Q: What does r2SCAN give for CaGeSi (P2/m, #10)?
A: The Si–Si nearest-neighbor distance is 2.41 Å, the NN Ge–Si separation is 2.48 Å and the NN Ca–Ge separation is 3.07 Å.

Task: estimate the r2SCAN result for the rubidium barium plutonium fluoride Rb$_2$BaPuF$_8$ (I-4m2, #119).
Answer: NN Pu–F separation 2.28 Å, NN Ba–F separation 2.69 Å and NN Rb–F separation 2.77 Å

Q: What does r2SCAN give for LaNi$_2$GeP (P4/nmm, #129)?
A: The NN Ni–P separation is 2.32 Å, the NN Ni–Ge separation is 2.42 Å and the NN La–Ni separation is 3.08 Å.

Q: What does r2SCAN give for Sr3IrCu (Pmmn)?
A: The NN Ir–Cu separation is 2.45 Å and the NN Sr–Ir separation is 3.10 Å.

Q: What does r2SCAN give for intermetallic Re$_6$CoPd (P-6m2, #187)?
A: The Re–Re nearest-neighbor distance is 2.64 Å, the NN Re–Co separation is 2.70 Å and the NN Re–Pd separation is 2.72 Å.

Task: estimate the r2SCAN result for intermetallic ScFePd$_6$ (Fm-3m, #225).
Answer: NN Fe–Pd separation 2.77 Å and NN Sc–Pd separation 2.77 Å

Task: estimate the r2SCAN result for Ag$_2$Cr$_2$O$_7$ (silver dichromate) (P-1, #2).
Answer: NN Cr–O separation 1.60 Å and NN Ag–O separation 2.27 Å

Q: What does r2SCAN give for intermetallic V$_{12}$MnSn$_3$ (Pmmm, #47)?
A: The V–V nearest-neighbor distance is 2.23 Å, the NN V–Mn separation is 2.60 Å and the NN V–Sn separation is 2.72 Å.

Q: What does r2SCAN+U+rVV10 give for Cs3FeCl5 (I4/mcm)?
A: The NN Fe–Cl separation is 2.31 Å and the NN Cs–Cl separation is 3.39 Å.

Task: estimate the r2SCAN+U result for MgFe2(PO4)2(OH)2·8H2O (P-1).
Answer: NN H–O separation 0.97 Å, NN P–O separation 1.53 Å, NN Fe–O separation 1.96 Å and NN Mg–O separation 2.04 Å

Q: What does r2SCAN give for the sodium lithium cobalt hydride NaLi$_2$CoH$_6$ (P-3m1, #164)?
A: The NN Co–H separation is 1.53 Å, the NN Li–H separation is 1.90 Å and the NN Na–H separation is 2.26 Å.

Task: estimate the r2SCAN result for the strontium zinc germanide SrZnGe (P-6m2, #187).
Answer: NN Zn–Ge separation 2.48 Å and NN Sr–Zn separation 3.39 Å